Simulation summary

When a native antimony interstitial in trigonal Zn₂SrSb₂ in P3̄m1, trigonal (in the growth that favours it most) is calculated with r²SCAN+rVV10 with HSE06 band edges (remark: further charges may be stable), the formation energy with Fermi level in mid gap is 3.01 eV. When a sulfur-on-cadmium antisite in orthorhombic ordered CdTe₀.₇₅S₀.₂₅ in Pmm2, orthorhombic (site 1a at 0 0 0, in the growth that favours it most) is calculated with r²SCAN+rVV10 with HSE06 band edges (remark: further charges may be stable), the formation energy with Fermi level in mid gap is 2.32 eV. We ran r²SCAN+rVV10 with HSE06 band edges on a tellurium vacancy defect in tetragonal AgBaTeF in P4/nmm, tetragonal (in the growth that favours it most) and found that its formation energy with Fermi level in mid gap is 1.86 eV. We ran r²SCAN with HSE06 band edges on a zinc dopant on a gallium site in orthorhombic Ga₂O₃ in Pbcn, orthorhombic (in the growth that favours it most) and found that its formation energy with Fermi level in mid gap is 1.83 eV. When interstitial H in monoclinic As2Se3 in P21/c (in the growth that favours it most) is calculated with r²SCAN+rVV10 with HSE06 band edges, the formation energy with Fermi level in mid gap is 1.48 eV. When Sc vacancy in CuScHfSe4 in Imma (in the growth that favours it most) is calculated with r²SCAN with HSE06 band edges (remark: further charges may be stable), the formation energy with Fermi level in mid gap is 1.96 eV. We ran r²SCAN with HSE06 band edges on a phosphorus dopant on a silicon site in cubic RuFeTiSi in F4̄3m, cubic (in the growth that favours it most) and found that its formation energy with Fermi level in mid gap is 1.88 eV. When a magnesium-on-calcium antisite in triclinic MgCaP₂O₇ in P1̄, triclinic (in the growth that favours it most) is calculated with r²SCAN with HSE06 band edges, the formation energy with Fermi level in mid gap is 0.56 eV.